[r2SCAN+rVV10] Fr2NbAt6 (space group I4/mmm): total magnetic moment per formula unit = 0.00 μ_B